First-principles data

compound  symmetry  method  result
C10H12P2O4  P-1, #2  rVV10  volume of the conventional unit cell 292.0 Å³; number of atoms in the cell 28
TiNb  Pmmn, #59  MACE-MPA-0 (machine-learned potential)  volume of the conventional unit cell 141.6 Å³; number of atoms in the cell 8; volume per atom 17.69 Å³
Li3FeP8O24  C2  r2SCAN+U  volume of the conventional unit cell (72 atoms) 841.0 Å³
BaCaMnTe3  Pnma, #62  r2SCAN+rVV10  volume of the conventional unit cell 800.4 Å³; number of formula units Z 4
Ta3Cr  P4/mmm  BLYP  volume of the conventional unit cell (4 atoms) 68.55 Å³
Ir2Ni6GeSi3  Pm  DFT (PBEsol)  volume of the conventional unit cell (12 atoms) 139.8 Å³
RhAl3  Cmcm, #63  DFT-LDA  volume of the conventional unit cell 226.7 Å³; number of atoms in the cell 16
Sn3SiO5  P21, #4  HSE06 hybrid DFT  volume of the conventional unit cell 293.8 Å³; number of atoms in the cell 18
MgSiN2  R3m  SCAN  volume of the conventional unit cell (hexagonal axes, 12 atoms) 129.0 Å³
ZrSnSSe3  P3m1, #156  r2SCAN+D3(BJ)-ATM  volume of the conventional unit cell (Z = 1) 152.8 Å³
MoN  P63/mmc  DFT-LDA  volume of the conventional unit cell 76.61 Å³; number of formula units Z 4; volume per atom 9.576 Å³
rutile-type RuO2  -  LAK  volume of the conventional unit cell (Z = 2) 64.92 Å³